crystal; space group; system; method; specific surface energy [J/m^2]
CuAl2-type Ta2Ni(101); -; 7.5 Å thick layer; LDA; 3.11
Ga1 Pt5(21-30); P6_3/mcm, No. 193; -; r2SCAN; 1.49